RbFeO2 (P212121)
functional: derived from the RPA on the spins' coupling (on r2SCAN+U's orbitals)
ΔE_RPA = E(FM) − E(lowest antiparallel order): 328 meV per magnetic atom